DFT results

monoclinic ErTmAg2S4 in P2/m by r²SCAN+rVV10 shifted to the HSE06 gap (remark: 4f levels left out) => onset of direct absorption at 1 per μm 3.44 eV, theoretical onset above band gap 0.41 eV, onset of direct absorption at 10 per μm 3.62 eV, direct absorption at 589 nm 0.00 per μm, efficiency of an ideal solar cell 0.5 μm thick by direct absorption 1.6 %
triclinic Cs4CuGe2O7 in P-1 by r²SCAN shifted to the HSE06 gap => onset of direct absorption at 1 per μm 3.89 eV, theoretical onset above band gap 0.04 eV, onset of direct absorption at 10 per μm 5.39 eV, direct absorption at 589 nm 0.00 per μm, efficiency of an ideal solar cell 0.5 μm thick by direct absorption 0.1 %
rhombohedral NaTlB2Br8 in R-3 by r²SCAN+rVV10 shifted to the HSE06 gap => onset of direct absorption at 1 per μm 5.59 eV, theoretical onset above band gap 0.06 eV, onset of direct absorption at 10 per μm 5.68 eV, direct absorption at 589 nm 0.00 per μm, efficiency of an ideal solar cell 0.5 μm thick by direct absorption 0.0 %
trigonal C2H5N5 in P31 by r²SCAN+rVV10 shifted to the HSE06 gap => onset of direct absorption at 1 per μm 6.76 eV, theoretical onset above band gap 0.05 eV, onset of direct absorption at 10 per μm 6.78 eV, direct absorption at 589 nm 0.00 per μm, efficiency of an ideal solar cell 0.5 μm thick by direct absorption 0.0 %
TiSn2O6 in P42/mnm by r²SCAN shifted to the HSE06 gap => onset of direct absorption at 1 per μm 4.43 eV, theoretical onset above band gap 0.89 eV, onset of direct absorption at 10 per μm 5.08 eV, direct absorption at 589 nm 0.00 per μm, efficiency of an ideal solar cell 0.5 μm thick by direct absorption 0.0 %
Na4TlCl5 in Immm by r²SCAN+rVV10 shifted to the HSE06 gap => onset of direct absorption at 1 per μm 3.85 eV, theoretical onset above band gap 0.04 eV, onset of direct absorption at 10 per μm 4.46 eV, direct absorption at 589 nm 0.00 per μm, efficiency of an ideal solar cell 0.5 μm thick by direct absorption 0.1 %
rhombohedral BiMg2ScO6 in R3 by r²SCAN shifted to the HSE06 gap => onset of direct absorption at 1 per μm 3.64 eV, theoretical onset above band gap 0.08 eV, onset of direct absorption at 10 per μm 3.96 eV, direct absorption at 589 nm 0.00 per μm, efficiency of an ideal solar cell 0.5 μm thick by direct absorption 0.7 %
triclinic C16H15ClN2OS in P-1 by r²SCAN+rVV10 shifted to the HSE06 gap => onset of direct absorption at 1 per μm 3.66 eV, theoretical onset above band gap 0.23 eV, onset of direct absorption at 10 per μm 3.89 eV, direct absorption at 589 nm 0.00 per μm, efficiency of an ideal solar cell 0.5 μm thick by direct absorption 0.7 %
Li2AtBr in P3m1 by r²SCAN+rVV10 shifted to the HSE06 gap => onset of direct absorption at 1 per μm 4.16 eV, theoretical onset above band gap 0.06 eV, onset of direct absorption at 10 per μm 5.69 eV, direct absorption at 589 nm 0.00 per μm, efficiency of an ideal solar cell 0.5 μm thick by direct absorption 0.0 %
triclinic Y3BiO7 in P-1 by r²SCAN shifted to the HSE06 gap => onset of direct absorption at 1 per μm 3.27 eV, theoretical onset above band gap 0.22 eV, onset of direct absorption at 10 per μm 3.64 eV, direct absorption at 589 nm 0.00 per μm, efficiency of an ideal solar cell 0.5 μm thick by direct absorption 2.3 %
monoclinic SrHCl3 in P21/c by r²SCAN shifted to the HSE06 gap => onset of direct absorption at 1 per μm 7.09 eV, theoretical onset above band gap 0.21 eV, onset of direct absorption at 10 per μm 7.52 eV, direct absorption at 589 nm 0.00 per μm, efficiency of an ideal solar cell 0.5 μm thick by direct absorption 0.0 %
monoclinic Ba2NpCl8 in C2/m by r²SCAN+rVV10 shifted to the HSE06 gap => onset of direct absorption at 1 per μm 2.87 eV, theoretical onset above band gap 0.11 eV, onset of direct absorption at 10 per μm 3.77 eV, direct absorption at 589 nm 0.00 per μm, efficiency of an ideal solar cell 0.5 μm thick by direct absorption 5.7 %
C2H7N5O4 in P21/c by r²SCAN+rVV10 shifted to the HSE06 gap => onset of direct absorption at 1 per μm 3.62 eV, theoretical onset above band gap 0.08 eV, onset of direct absorption at 10 per μm 3.62 eV, direct absorption at 589 nm 0.00 per μm, efficiency of an ideal solar cell 0.5 μm thick by direct absorption 0.8 %
triclinic BaC2O4 (barium oxalate) in P-1 by r²SCAN shifted to the HSE06 gap => onset of direct absorption at 1 per μm 5.28 eV, theoretical onset above band gap 0.40 eV, onset of direct absorption at 10 per μm 6.42 eV, direct absorption at 589 nm 0.00 per μm, efficiency of an ideal solar cell 0.5 μm thick by direct absorption 0.0 %
monoclinic C2S2Cl4 in P21/c by r²SCAN+rVV10 shifted to the HSE06 gap => onset of direct absorption at 1 per μm 4.30 eV, theoretical onset above band gap 0.04 eV, onset of direct absorption at 10 per μm 4.47 eV, direct absorption at 589 nm 0.00 per μm, efficiency of an ideal solar cell 0.5 μm thick by direct absorption 0.0 %
tetragonal K2BaAm2O7 in I4/mmm by r²SCAN shifted to the HSE06 gap => onset of direct absorption at 1 per μm 2.93 eV, theoretical onset above band gap 0.04 eV, onset of direct absorption at 10 per μm 3.21 eV, direct absorption at 589 nm 0.00 per μm, efficiency of an ideal solar cell 0.5 μm thick by direct absorption 5.0 %